Computed values

With r2SCAN, we obtain for Fe2ZrAl (space group Pmma) an energy above the convex hull of 72 meV per atom, a cohesion energy of 4.90 eV per atom, a DOS at the Fermi level of 0.59 per eV per atom, a bare Sommerfeld coefficient of 5.56 mJ/(mol K²) and a ρ of 6.18 g cm⁻³.
With r2SCAN, we obtain for orthorhombic Mn3Si12V17 (space group #38) an energy above the convex hull of 6 meV per atom, a cohesion energy of 5.11 eV per atom, a DOS at the Fermi level of 0.55 per eV per atom, a bare Sommerfeld coefficient of 41.3 mJ/(mol K²) and a ρ of 5.59 g cm⁻³.
Calculations on amorphous Sn0.52Ge0.3In0.18O1.91 with r²SCAN+rVV10 (remark: a learned potential made the glass) yield a vibrational entropy at 300 K of 2.35 k_B per atom and a zero-point vibrational energy (ZPVE) of 71.0 meV per atom.
With r2SCAN, we obtain for SnGe4Se5 (space group C2/m) an energy above the convex hull of 99 meV per atom, a cohesion energy of 3.32 eV per atom, a DOS at the Fermi level of 0.002 per eV per atom, a bare Sommerfeld coefficient of 0.05 mJ/(mol K²), a ρ of 5.74 g cm⁻³ and a formation energy with SOC of -0.179 eV per atom.
With PET-MAD, harmonic, on a structure that the potential relaxed and DFT didn't, we obtain for MgRu2Te5 (space group Pmn21) a first phononic band gap edge ratio from a machine-learned interatomic potential (upper/lower, 1 when there is no gap) of 1.11, a ZPE (MLIP) of 27.8 meV per atom and a MLIP vibrational entropy S_vib at 298 K of 285.6 J/(mol K).
Calculations on CaPdZn2 (space group Cmcm) with r2SCAN yield an energy above the convex hull of 24 meV per atom, a cohesion energy of 2.80 eV per atom, a DOS at the Fermi level of 0.47 per eV per atom, a bare Sommerfeld coefficient of 4.44 mJ/(mol K²) and a ρ of 6.15 g cm⁻³.
Calculations on tetragonal In12La3Mg (space group #123) with r2SCAN yield an energy above the convex hull of 14 meV per atom, a cohesion energy of 3.10 eV per atom, a DOS at the Fermi level of 0.43 per eV per atom, a bare Sommerfeld coefficient of 16.3 mJ/(mol K²) and a ρ of 7.15 g cm⁻³.
Calculations on orthorhombic As3FSr6 (space group #36) with r²SCAN+rVV10 yield an energy above the convex hull of 113 meV per atom, a cohesion energy of 3.74 eV per atom, a DOS at the Fermi level of 0.36 per eV per atom, a bare Sommerfeld coefficient of 8.5 mJ/(mol K²) and a ρ of 3.88 g cm⁻³.